DFT results

walstromite (BaCa2Si3O9) was studied in r2SCAN meta-GGA, where its Vzz at the Ba nucleus equals 15.5 ×10²¹ V/m², its electric field gradient asymmetry η at the barium nucleus equals 0.85, its magnitude of e²qQ/h at the Ba site equals 88.6 MHz and its highest zero-field quadrupole resonance frequency of the Ba nuclei equals 49.3 MHz.
Within r2SCAN meta-GGA, LaAgSn (space group Pnma) is found to have a Vzz at the Sn nucleus of 5.89 ×10²¹ V/m² and an electric field gradient asymmetry η at the tin nucleus of 0.97.
CaAgW2O8 (space group P-1, #2) was studied in r2SCAN meta-GGA, where its Vzz at the W nucleus equals -18.5 ×10²¹ V/m² and its electric field gradient asymmetry η at the tungsten nucleus equals 0.97.
MgTiIrIn (space group P4mm) was studied in r2SCAN meta-GGA, where its Vzz at the Mg nucleus equals 0.62 ×10²¹ V/m², its electric field gradient asymmetry η at the magnesium nucleus equals 0.00, its magnitude of e²qQ/h at the Mg site equals 2.99 MHz, its highest zero-field quadrupole resonance frequency of the Mg nuclei equals 0.896 MHz, its Vzz at the Ti nucleus equals 2.93 ×10²¹ V/m² and its electric field gradient asymmetry η at the titanium nucleus equals 0.00.